tetragonal K₂ZrCl₄Br₂ (space group I4/m) was studied in DFT (r2SCAN), where its shear modulus (Hill average) equals 6.38 GPa, its Young's modulus (Hill average) equals 16.40 GPa, its elastic constant C11 equals 21.12 GPa, its elastic constant C12 equals 5.24 GPa and its elastic constant C13 equals 9.82 GPa.
Fm3̄m ScN (100) covered by Im3̄m Ta (100) was studied in r2SCAN+rVV10 with HSE06 band edges (remark: this method failed a lab check: a barrier's change between two metals on one substrate), where its electron barrier equals -0.08 eV and its hole barrier equals 1.00 eV.
Within DFT (r2SCAN), rhombohedral Zn₂TiSnO₆ (space group R3) (on the lattice of Zn2TiGeO6) is found to have a lowest optical phonon at the zone centre (negative if imaginary) of 131.7 cm⁻¹.
Within DFT (r2SCAN), tetragonal Mn₂Ir₅SiB₂ (space group P4/mbm) is found to have a nearest neighbours (Ir–B) of 2.17 Å, a nearest neighbours (Ir–Si) of 2.51 Å and a nearest neighbours (Mn–B) of 2.60 Å.
orthorhombic YAlS₃ (space group Pnma) was studied in DFT (r2SCAN), where its hole Frohlich coupling equals 1.57, its hole polaron binding equals 71 meV, its hole polaron mass equals 1.1 m_e and its mean longitudinal polar phonon equals 44 meV.
Within DFT (r2SCAN), trigonal Ni₉Ir₂Zn (space group P3̄m1) is found to have a volume of 11 Å³ per atom.
Within hybrid DFT (HSE06), Sc on Sr's site in Sr3ScP3 (space group P21/c) (site 4e at 0.31 0.74 0.79) (remark: further charges may be stable) is found to have a transition level above valence band (+1/0) of 1.93 eV and a transition level below conduction band (+1/0) of 0.42 eV.
Within hybrid DFT (HSE06), SrPb3O4 (space group I4mm) is found to have a calculated smallest direct gap of 3.325 eV.
Within r2SCAN+U, CsBaFe3F12 (space group C2/c) is found to have a largest spin moment within a sphere of 4.03 μB and a best other order less best altermagnet of -14 meV per magnetic atom.
Within PET-OMat-S (machine-learned potential), cubic Mg₈SiGe₃ (space group Pm3̄m) is found to have a shear modulus (Hill average) of 40.32 GPa, a Young's modulus (Hill average) of 97.52 GPa, a highest zone-centre vibration of the computed cell of 314.4 cm⁻¹, an energy of mixing from Mg2Ge and Mg2Si in the Fm-3m structure of -0.470 meV/atom, a Poisson's ratio (Hill average) of 0.209 and a longitudinal speed of sound in a polycrystal of 6.266 km/s.
Within r2SCAN+rVV10, Li2PbPaBr8 (space group P-1) is found to have an electron mass (at 9° from [01−1]) of 15 m_e and an electron mass (at 14° from a) of 47 m_e.
tetragonal AgAlSiSe₄ (space group I4̄) was studied in r2SCAN+rVV10 and r2SCAN, where its strongest infrared line equals 355 cm-1, its strongest infrared line's intensity equals 726 km/mol, its total infrared intensity equals 2035 km/mol and its highest polar longitudinal frequency equals 436 cm-1.
monoclinic Co₄Pd₅Ni (space group P2/m) was studied in EAM (force field), where its bulk modulus equals 185 GPa.
NbPtSe4 (space group Cm) was studied in r2SCAN+rVV10, where its resistivity times mean free path along worst axis equals 101 ×10⁻¹⁶ Ω m².
Within PET-OMat-S (machine-learned potential), tetragonal Sc₃Cd₂In (space group P4/mmm) (+1.2% biaxial strain in the (100) plane) is found to have an energy relative to the unstrained cell of 1.100 meV/atom and a mean in-plane stress, positive in tension of 0.665 GPa.
Within hybrid DFT (HSE06), the orthorhombic NiIn₂ (010) surface (space group Fddd) (7.0 Å film) (remark: doubtful: it includes the strain energy of another functional's geometry) is found to have a surface energy of 0.8 J/m².